We ran r²SCAN with HSE06 band edges on substitutional As on the P site in Ag2Cd3P10 (space group R3m, rhombohedral) (Wyckoff position 9b at (0.18, 0.82, 0.24), most favourable chemical potential limit for the defect) and found that its formation energy with Fermi level at valence band top (charge +2) is 0.91 eV and its formation energy with Fermi level at valence band top (charge 0) is 0.09 eV.

We ran r²SCAN with HSE06 band edges on substitutional Fe on the Ga site in tetragonal double perovskite Sr2GaSbO6 (Δμ at the growth limit of lowest defect ΔH_f) and found that its formation energy with Fermi level at valence band top (charge -1) is 3.84 eV.